Within r²SCAN, Ti5WC5 (C2/m, No. 12) is found to have a total DOS at the Fermi energy calculated with SOC of 0.40 per eV per atom and a binding energy per atom relative to free atoms (SOC included) of 7.08 eV atom⁻¹.
Within r²SCAN, W3MnB3 (Cmcm, No. 63) is found to have a total DOS at the Fermi energy calculated with SOC of 0.41 per eV per atom and a binding energy per atom relative to free atoms (SOC included) of 6.74 eV atom⁻¹.
CaPtZnSi2 (I-4m2) was studied in r²SCAN, where its total DOS at the Fermi energy calculated with SOC equals 0.28 per eV per atom and its binding energy per atom relative to free atoms (SOC included) equals 4.29 eV atom⁻¹.
Within r²SCAN, Ba3BiTe2O9 (P-3m1) is found to have a total DOS at the Fermi energy calculated with SOC of 0.14 per eV per atom.